DFT results

Q: What does DFT (r2SCAN) give for lanthanum indate (No. 185) (remark: signs depend on the cell's orientation)?
A: The piezoelectric stress coefficient e15 is 0.02 C/m², the piezoelectric stress coefficient e31 is -0.08 C/m² and the piezoelectric stress coefficient e33 is 0.28 C/m².

Q: What does r2SCAN+rVV10 and r2SCAN give for Mg5Se4Te (No. 156) (remark: signs depend on the cell's orientation)?
A: The piezoelectric stress coefficient e15 is 0.15 C/m², the piezoelectric stress coefficient e22 is -0.03 C/m², the piezoelectric stress coefficient e31 is 0.18 C/m² and the piezoelectric stress coefficient e33 is -0.47 C/m².